Compound	Space group	Functional	Result
PdPt₃P₂Te₆	C2/m	PBEsol	unit cell volume 536.9 Å³; number of formula units Z 2
Sn(CO₃)₂	Pa3̄	r²SCAN+rVV10	unit cell volume (36 atoms) 421.9 Å³